Simulation summary

r2SCAN predicts that intermetallic La₂Mg₃Ag (Pmm2) has an Ag-site V_zz of 9.57 ×10²¹ V/m² and a (V_xx − V_yy)/V_zz at the Ag site of 0.05.

r2SCAN gives La₂Rh₃Sb₂ (lanthanum rhodium antimonide) (I2₁3) a La-site V_zz of -5.73 ×10²¹ V/m², a (V_xx − V_yy)/V_zz at the La site of 0.00, a La NQCC (absolute value) of 28.5 MHz, a highest nuclear quadrupole resonance frequency of lanthanum of 6.11 MHz, a Rh-site V_zz of -10.8 ×10²¹ V/m² and a (V_xx − V_yy)/V_zz at the Rh site of 0.03.

r2SCAN predicts that AgMgC₂O₆ (P1̄) has a C-site V_zz of 2.91 ×10²¹ V/m² and a (V_xx − V_yy)/V_zz at the C site of 0.26.

r2SCAN+rVV10 gives MgTl₂GeSe₄ (I4̄2m) a Ge-site V_zz of -0.54 ×10²¹ V/m², a (V_xx − V_yy)/V_zz at the Ge site of 0.00, a Ge NQCC (absolute value) of 2.56 MHz, a highest nuclear quadrupole resonance frequency of germanium of 0.426 MHz, a Se-site V_zz of 30.3 ×10²¹ V/m² and a (V_xx − V_yy)/V_zz at the Se site of 0.00.